Calculated properties

According to r²SCAN+rVV10, AuBa2P2Pd (#187) has an energy above the ground-state hull of 11 meV atom⁻¹, a cohesion energy of 4.37 eV per atom, a total DOS at the Fermi energy of 0.20 per eV per atom, a bare electronic specific heat coefficient γ of 2.88 mJ/(mol K²), a theoretical density of 7.17 g/cm³ and an E_form (SOC) of -1.070 eV per atom.
At the r2SCAN level, AuCuScZn (#216) shows an energy above the ground-state hull of 72 meV atom⁻¹, a cohesion energy of 3.65 eV per atom, a total DOS at the Fermi energy of 0.50 per eV per atom, a bare electronic specific heat coefficient γ of 4.68 mJ/(mol K²), a theoretical density of 9.63 g/cm³ and an E_form (SOC) of -0.462 eV per atom.
According to r²SCAN+rVV10, Np2PaS6Tl3 (#12) has an energy above the ground-state hull of 90 meV atom⁻¹, a cohesion energy of 4.93 eV per atom, a total DOS at the Fermi energy of 0.52 per eV per atom, a bare electronic specific heat coefficient γ of 14.9 mJ/(mol K²), a theoretical density of 7.77 g/cm³ and an E_form (SOC) of -1.324 eV per atom.
At the r2SCAN level, BaCa4Rh2 (#46) shows an energy above the ground-state hull of 86 meV atom⁻¹, a cohesion energy of 3.26 eV per atom, a total DOS at the Fermi energy of 0.58 per eV per atom, a bare electronic specific heat coefficient γ of 9.52 mJ/(mol K²) and a theoretical density of 3.69 g/cm³.
According to r2SCAN, Ir5Ni2Rh2 (#12) has an energy above the ground-state hull of 51 meV atom⁻¹, a cohesion energy of 6.17 eV per atom, a total DOS at the Fermi energy of 1.05 per eV per atom, a bare electronic specific heat coefficient γ of 22.32 mJ/(mol K²), a theoretical density of 17.65 g/cm³ and an E_form (SOC) of 0.014 eV per atom.
At the r2SCAN level, Cu3La4Zn (#25) shows an energy above the ground-state hull of 18 meV atom⁻¹, a cohesion energy of 3.80 eV per atom, a total DOS at the Fermi energy of 0.92 per eV per atom, a bare electronic specific heat coefficient γ of 17.28 mJ/(mol K²) and a theoretical density of 6.68 g/cm³.
According to r2SCAN, Ir3RhSi2 (#26) has an energy above the ground-state hull of 63 meV atom⁻¹, a cohesion energy of 6.59 eV per atom, a total DOS at the Fermi energy of 0.49 per eV per atom, a bare electronic specific heat coefficient γ of 6.96 mJ/(mol K²), a theoretical density of 15.23 g/cm³ and an E_form (SOC) of -0.542 eV per atom.
At the r2SCAN level, Fe2Pt (#62) shows an energy above the ground-state hull of 37 meV atom⁻¹, a cohesion energy of 5.22 eV per atom, a total DOS at the Fermi energy of 0.54 per eV per atom, a bare electronic specific heat coefficient γ of 3.81 mJ/(mol K²), a theoretical density of 12.69 g/cm³ and an E_form (SOC) of -0.208 eV per atom.
According to r2SCAN, Hf2IrRh (#59) has an energy above the ground-state hull of 75 meV atom⁻¹, a cohesion energy of 7.27 eV per atom, a total DOS at the Fermi energy of 0.66 per eV per atom, a bare electronic specific heat coefficient γ of 6.24 mJ/(mol K²), a theoretical density of 15.62 g/cm³ and an E_form (SOC) of -0.959 eV per atom.
According to r2SCAN, La2NSe (#160) has an energy above the ground-state hull of 65 meV atom⁻¹, a cohesion energy of 5.63 eV per atom, a total DOS at the Fermi energy of 0.26 per eV per atom, a bare electronic specific heat coefficient γ of 2.44 mJ/(mol K²) and a theoretical density of 6.60 g/cm³.
At the r2SCAN level, TiVZn (#11) shows an energy above the ground-state hull of 44 meV atom⁻¹, a cohesion energy of 3.74 eV per atom, a total DOS at the Fermi energy of 0.45 per eV per atom, a bare electronic specific heat coefficient γ of 3.18 mJ/(mol K²) and a theoretical density of 6.07 g/cm³.
At the r2SCAN level, MnPd4Zn5 (#123) shows an energy above the ground-state hull of 20 meV atom⁻¹, a cohesion energy of 3.18 eV per atom, a total DOS at the Fermi energy of 0.35 per eV per atom, a bare electronic specific heat coefficient γ of 8.3 mJ/(mol K²) and a theoretical density of 9.57 g/cm³.
At the r2SCAN level, Ca4IrAu (C2/c) shows an energy above the ground-state hull of 0.0 meV atom⁻¹, a cohesion energy of 3.67 eV per atom, a total DOS at the Fermi energy of 0.49 per eV per atom, a bare electronic specific heat coefficient γ of 6.90 mJ/(mol K²), a theoretical density of 5.42 g/cm³ and an E_form (SOC) of -0.518 eV per atom.
According to r2SCAN, PtTm2 (#62) (remark: 4f levels left out) has an energy above the ground-state hull of 0.0 meV atom⁻¹, a total DOS at the Fermi energy of 0.81 per eV per atom, a bare electronic specific heat coefficient γ of 5.76 mJ/(mol K²), a theoretical density of 12.51 g/cm³ and an E_form (SOC) of -1.097 eV per atom.
According to r2SCAN, AuCo3Hf2Zr6 (#21) has an energy above the ground-state hull of 97 meV atom⁻¹, a cohesion energy of 5.59 eV per atom, a total DOS at the Fermi energy of 1.03 per eV per atom, a bare electronic specific heat coefficient γ of 29.0 mJ/(mol K²), a theoretical density of 9.27 g/cm³ and an E_form (SOC) of -0.235 eV per atom.
According to r²SCAN+rVV10, La4Se5Y (#87) has an energy above the ground-state hull of 13 meV atom⁻¹, a cohesion energy of 5.69 eV per atom, a total DOS at the Fermi energy of 0.59 per eV per atom, a bare electronic specific heat coefficient γ of 13.9 mJ/(mol K²) and a theoretical density of 6.35 g/cm³.